r2SCAN run on TbCuSb2 (P4/nmm), 121Sb Mössbauer spectrum finished: mean isomer shift against InSb = 0.20 mm/s
r²SCAN+rVV10 run on Sn8Sb3 (R-3m, #166), 121Sb Mössbauer spectrum finished: mean isomer shift against InSb = -1.28 mm/s
r2SCAN run on MnPt3Sb8 (R-3, #148), 121Sb Mössbauer spectrum finished: mean isomer shift against InSb = -0.46 mm/s
r2SCAN run on La2Pt3AuSb4 (P-4m2, #115), 121Sb Mössbauer spectrum finished: mean isomer shift against InSb = 0.73 mm/s